Calculated properties

Q: What does the Boltzmann equation for a metal (on r²SCAN's electron-phonon coupling, with PBEsol's spin-orbit correction) give for Y3HfN4 (space group Cmmm, No. 65)?
A: The conduction-electron mean free path at 300 K calculated with r2SCAN plus any correction for spin-orbit interaction is 12.8 nm, the intrinsic (phonon-limited) resistivity ρe-ph at T = 300 K (r²SCAN plus SOC correction, if any) is 15.52 micro-ohm cm, the line resistivity at 8 nm linewidth and 300 K (square cross-section, r2SCAN with any spin-orbit coupling correction) is 33.3 micro-ohm cm, the electron transport relaxation time τtr at 300 K (Drude model, r2SCAN, incl. any SOC correction) is 13.1 fs, the electrical resistivity anisotropy ratio (max/min) is 1.03 and the smallest principal value of the phonon-limited resistivity tensor at 300 K is 15.35 micro-ohm cm.

Q: What does the Boltzmann equation for a metal (on r²SCAN's electron-phonon coupling, with PBEsol's spin-orbit correction) give for PaIr3 (space group Pm-3m)?
A: The conduction-electron mean free path at 300 K calculated with r2SCAN plus any correction for spin-orbit interaction is 19.8 nm, the intrinsic (phonon-limited) resistivity ρe-ph at T = 300 K (r²SCAN plus SOC correction, if any) is 7.27 micro-ohm cm, the line resistivity at 8 nm linewidth and 300 K (square cross-section, r2SCAN with any spin-orbit coupling correction) is 18.9 micro-ohm cm, the Drude scattering time τ at 300 K is 23.2 fs, the r2SCAN electrical resistivity anisotropy ratio (max/min, including any SOC correction) is 1.00 and the phonon-limited resistivity at 300 K along the most conductive direction (r2SCAN, with any spin-orbit correction) is 7.27 micro-ohm cm.

Q: What does phonons alone in r²SCAN, at 300 K give for Sc3SiSe2 (space group C2/c, No. 15)?
A: The conduction-electron mean free path at 300 K calculated with r2SCAN plus any correction for spin-orbit interaction is 10.5 nm and the resistivity due to electron-phonon scattering at 300 K is 20.18 micro-ohm cm.

Task: estimate the the Boltzmann equation for a metal (on r²SCAN's electron-phonon coupling, with PBEsol's spin-orbit correction) result for Ti3Ir2In3 (space group P-62m, No. 189).
Answer: conduction-electron mean free path at 300 K calculated with r2SCAN plus any correction for spin-orbit interaction 7.2 nm, resistivity due to electron-phonon scattering at 300 K 61.76 micro-ohm cm, line resistivity at 8 nm linewidth and 300 K (square cross-section, r2SCAN with any spin-orbit coupling correction) 55.2 micro-ohm cm, electron transport relaxation time τtr at 300 K (Drude model, r2SCAN, incl. any SOC correction) 19.1 fs, r2SCAN electrical resistivity anisotropy ratio (max/min, including any SOC correction) 2.39 and phonon-limited resistivity at 300 K along the most conductive direction (r2SCAN, with any spin-orbit correction) 37.78 micro-ohm cm

Q: What does phonons alone in r²SCAN, at 300 K give for Zr2Si (space group I4/mcm)?
A: The conduction-electron mean free path at 300 K calculated with r2SCAN plus any correction for spin-orbit interaction is 9.9 nm and the intrinsic (phonon-limited) resistivity ρe-ph at T = 300 K (r²SCAN plus SOC correction, if any) is 20.45 micro-ohm cm.

Task: estimate the the Boltzmann equation for a metal (on r²SCAN's electron-phonon coupling, with PBEsol's spin-orbit correction) result for Na2ScIn3Te6 (space group R-3m, No. 166).
Answer: conduction-electron mean free path at 300 K calculated with r2SCAN plus any correction for spin-orbit interaction 11.1 nm, intrinsic (phonon-limited) resistivity ρe-ph at T = 300 K (r²SCAN plus SOC correction, if any) 62.83 micro-ohm cm, line resistivity at 8 nm linewidth and 300 K (square cross-section, r2SCAN with any spin-orbit coupling correction) 66.9 micro-ohm cm, electron transport relaxation time τtr at 300 K (Drude model, r2SCAN, incl. any SOC correction) 11.4 fs, electrical resistivity anisotropy ratio (max/min) 61.17 and smallest principal value of the phonon-limited resistivity tensor at 300 K 42.23 micro-ohm cm

Q: What does phonons alone in r²SCAN, at 300 K give for La3GaO (space group Pm-3m, No. 221)?
A: The conduction-electron mean free path at 300 K calculated with r2SCAN plus any correction for spin-orbit interaction is 6.3 nm and the resistivity due to electron-phonon scattering at 300 K is 29.35 micro-ohm cm.